Computed values

At the r2SCAN+rVV10 level, Sr2NBr [R-3m] shows a cell volume V (hexagonal axes, Z = 3) of 289.6 Å³.
According to r2SCAN meta-GGA, BaMgAl [C2/m] has a cell volume V (12 atoms) of 408.1 Å³ and a volume per atom of 34.01 Å³.
At the HSE06 hybrid DFT level, Cu2Ga2Se3Te [C2] shows a cell volume V (16 atoms) of 375.6 Å³ and a volume per atom of 23.48 Å³.
According to DFT (PBEsol), AgZn [Fd-3m] has a cell volume V of 246.1 Å³ and a number of atoms in the cell of 16.
At the r2SCAN+rVV10 level, C16H24Cl6N2Pt [P-1] shows a cell volume V of 528.7 Å³ and a number of atoms in the cell of 49.
According to PET-OMat-S (machine-learned potential), rutile-type ZrO2 [P42/mnm] has a cell volume V (Z = 2) of 78.50 Å³ and a volume per atom of 13.08 Å³.
According to PBE+D3(BJ), SnO2 [R32] has a cell volume V (hexagonal axes) of 708.3 Å³ and a number of formula units Z of 9.
At the vdW-DF-cx level, Ca2LaN2 [P-3m1] shows a cell volume V (Z = 1) of 107.8 Å³.
At the r2SCAN meta-GGA level, Mg4La5Y3 [I4/mmm] shows a cell volume V of 763.3 Å³ and a number of atoms in the cell of 24.
At the r2SCAN meta-GGA level, Y2RhZn6 [P-3m1] shows a cell volume V (Z = 1) of 156.4 Å³ and a volume per atom of 17.38 Å³.
According to r2SCAN+rVV10, Ba3AgSn3 [C2/m] has a cell volume V of 994.3 Å³ and a number of formula units Z of 4.
At the r2SCAN meta-GGA level, Cr2GeO6 [Cmmm] shows a cell volume V (Z = 4) of 338.0 Å³.
According to SCAN, CoNi2Si6 [P-3m1] has a cell volume V of 113.7 Å³ and a number of formula units Z of 1.
At the DFT-LDA level, SCl [Aea2] (remark: doubtful: it relaxed to a cell whose proportions differ from the given one's by over 8%) shows a cell volume V of 358.0 Å³ and a number of formula units Z of 8.
According to r2SCAN meta-GGA, Al3NbO4(PO4)2 [P-1] has a cell volume V of 408.2 Å³ and a number of atoms in the cell of 36.
According to r2SCAN meta-GGA, La6N2O2Se3S [Cm] has a cell volume V of 675.7 Å³ and a number of atoms in the cell of 28.